Calculations on ZrSiO4 (zirconium silicate) (space group No. 164) with PBE yield a unit cell volume (12 atoms) of 274.7 Å³.
Calculations on PdAuIn2 (space group No. 123) with LDA yield a volume of the unit cell (4 atoms) of 71.35 Å³.
With PBEsol, we obtain for RuPdNiSi6 (space group No. 44) a cell volume (18 atoms) of 259.9 Å³.
Calculations on rutile manganese dioxide with PBE (remark: not the ground state) yield a unit cell volume of 57.20 Å³ and a number of atoms in the cell of 6.